First-principles data

DFT (PBEsol) run on Ga2AlN3 (P3m1), +1% biaxial strain in the (0001) plane finished: strain normal to the (0001) plane = -0.417 %
DFT (PBE) run on trigonal Rh2Ga3 (P-3m1) finished: density = 8.65 g/cm³, energy above competing phases = 78 meV/atom, cohesive energy = 4.39 eV/atom, states at Fermi level = 0.64 per eV per atom